rhombohedral K$_2$Ni(CO$_3$)$_2$ (R-3m) was studied in r2SCAN+rVV10, where its density equals 3.36 g/cm³, its energy above competing phases equals 26 meV/atom and its cohesive energy equals 5.27 eV/atom.
full-Heusler Fe2TiGe (Fm-3m) was studied in r2SCAN, where its density equals 8.18 g/cm³ and its cohesive energy equals 4.76 eV/atom.
monoclinic NaLaNiRuO$_6$ (C2/c) was studied in r2SCAN+U, where its density equals 5.97 g/cm³ and its states at Fermi level equals 0.32 per eV per atom.
Within r2SCAN, trigonal ZnTi$_3$N$_2$ (P-3m1) is found to have a density of 5.57 g/cm³, an energy above competing phases of 45 meV/atom, a cohesive energy of 5.59 eV/atom and a states at Fermi level of 0.42 per eV per atom.
orthorhombic Si$_2$N$_3$H (silicon nitride imide) (Cmc2$_1$) was studied in r2SCAN, where its density equals 2.74 g/cm³, its energy above competing phases equals -20 meV/atom and its cohesive energy equals 5.43 eV/atom.
Within r2SCAN+rVV10, monoclinic K2TeBr6 (P21/c) is found to have a density of 3.83 g/cm³, an energy above competing phases of -52 meV/atom and a cohesive energy of 2.63 eV/atom.
rhombohedral Rb$_2$K$_2$Au$_9$ (R-3m) was studied in r2SCAN, where its density equals 10.16 g/cm³, its energy above competing phases equals 17 meV/atom, its cohesive energy equals 2.92 eV/atom and its states at Fermi level equals 0.30 per eV per atom.
monoclinic HBO$_2$ (metaboric acid) (Cc) was studied in r2SCAN+rVV10, where its density equals 2.70 g/cm³, its energy above competing phases equals 47 meV/atom and its cohesive energy equals 5.57 eV/atom. Experiment gives HBO2 (metaborite, cubic, P-43n) a density of 2.47 g/cm³.
NaTaO3 (Im-3) was studied in r2SCAN, where its density equals 7.09 g/cm³, its energy above competing phases equals -54 meV/atom and its cohesive energy equals 6.41 eV/atom. As measured, NaTaO3 (perovskite type, Pnma) has a density of 7.119 g/cm³ (X-ray cell volume).
Within r2SCAN, tetragonal Sc$_4$AlAs (I4mm) is found to have a density of 3.67 g/cm³, an energy above competing phases of 91 meV/atom, a cohesive energy of 4.41 eV/atom and a states at Fermi level of 0.89 per eV per atom.
Within r2SCAN, γ-copper(I) bromide is found to have a density of 5.28 g/cm³, an energy above competing phases of 48 meV/atom and a cohesive energy of 2.94 eV/atom. Experimentally, it has a density of 5.05 g/cm³ and a cohesive energy of 132.8 kcal/mol.
Within r2SCAN, triclinic Lu$_2$B$_4$O$_8$(C$_2$O$_4$) (P-1) is found to have a density of 4.44 g/cm³, an energy above competing phases of 57 meV/atom and a cohesive energy of 6.71 eV/atom.
orthorhombic KIBr$_2$ (Pnma) was studied in r2SCAN+rVV10, where its density equals 3.98 g/cm³, its energy above competing phases equals -28 meV/atom and its cohesive energy equals 2.39 eV/atom.
Within r2SCAN, rhombohedral Pd$_7$Be (R3) is found to have a density of 10.86 g/cm³, a cohesive energy of 4.16 eV/atom and a states at Fermi level of 1.192 per eV per atom.
tetragonal CoIBr (I4$_1$22) was studied in r2SCAN+U+rVV10, where its density equals 4.29 g/cm³.
Within r2SCAN, tetragonal barium tungstate is found to have a density of 6.33 g/cm³, an energy above competing phases of -91 meV/atom and a cohesive energy of 6.44 eV/atom. In the lab, it shows a density of 6.4 g/cm³ (tetragonal).
Within r2SCAN, TiTa2NbN4 (I-4m2) is found to have a density of 11.16 g/cm³, a mean distance to the nearest neighbour of 2.166 Å, a lattice constant a of 4.363 Å, a lattice constant c of 8.736 Å and a mean distance from the N site to its 6 nearest neighbours of 2.182 Å.
Within rev-vdW-DF2, Ti2PtH2 (I4/mmm) is found to have a density of 9.42 g/cm³, an energy above competing phases of 34 meV/atom and a states at Fermi level of 0.85 per eV per atom.
rhombohedral BiCdO$_2$Cl (R-3m) was studied in r2SCAN+rVV10, where its density equals 6.48 g/cm³ and its cohesive energy equals 3.42 eV/atom.
Within r2SCAN+rVV10, monoclinic Au$_2$BiP$_2$ (C2/m) is found to have a density of 10.05 g/cm³ and a cohesive energy of 3.54 eV/atom.
Within r2SCAN+U+rVV10, hexagonal Tl$_3$Fe$_2$Cl$_9$ (P6$_3$mc) is found to have a density of 5.05 g/cm³ and an energy above competing phases of -2 meV/atom.
Within r2SCAN+rVV10, tetragonal Ta$_3$Au$_7$Cd$_6$ (P4/mmm) is found to have a density of 14.75 g/cm³, an energy above competing phases of 23 meV/atom, a cohesive energy of 3.91 eV/atom and a states at Fermi level of 0.33 per eV per atom.
Within r2SCAN, orthorhombic MoClF$_2$ (Imma) is found to have a density of 4.26 g/cm³, an energy above competing phases of 63 meV/atom and a cohesive energy of 4.24 eV/atom.
monoclinic LiUSiO$_5$ (P2$_1$/c) was studied in r2SCAN, where its density equals 5.29 g/cm³ and its cohesive energy equals 6.37 eV/atom.